| compound | symmetry | method | result |
|---|---|---|---|
| YGa₃Ge | C2/m, no. 12 | r²SCAN | unit cell volume (160 atoms) 3293 Å³ |
| Ba₂CdTe₂F₂ | P4̄m2, no. 115 | PBE0 | unit cell volume 200.1 Å³; number of formula units Z 1; volume per atom 28.58 Å³ |
| Ga₂Se₃ | P6₁, no. 169 | r²SCAN | unit cell volume (30 atoms) 759.8 Å³ |
| SnO₂ | P3₂21, no. 154 | PBEsol | unit cell volume 148.4 Å³; number of formula units Z 3 |
| Cs | Fm-3m | PET-OMat-S (machine-learned potential) | unit cell volume (4 atoms) 465.5 Å³ |
| Nb₃Sb₃Te₄ | I4̄2m, no. 121 | r2SCAN+rVV10 | unit cell volume 954.0 Å³; number of formula units Z 4; volume per atom 23.85 Å³ |
| La2Ni3CuP4 | P-4m2 | r²SCAN | unit cell volume (Z = 1) 156.9 Å³ |
| MoRu2Al | Fm-3m | optB88-vdW | unit cell volume (16 atoms) 228.8 Å³ |
| Ag₂CuAl₂ | I4/mmm, no. 139 | PBEsol | unit cell volume 148.4 Å³; number of atoms in the cell 10 |
| Mg₂Hg₃S₄Se | I4̄m2, no. 119 | PET-OMAD-S+D3(BJ) (machine-learned potential) | unit cell volume 482.1 Å³; number of atoms in the cell 20 |
| Ba₂SrPt₃Sb₃ | R32, no. 155 | PBEsol | unit cell volume (hexagonal axes) 756.7 Å³; number of atoms in the cell 27; volume per atom 28.03 Å³ |
| AuCd-type MoPt | - | r²SCAN | unit cell volume 60.67 Å³; number of atoms in the cell 4 |